Computed values

Fe2B (space group I4/mcm) / PBEsol+SOC / net moment per formula unit: 3.28 μB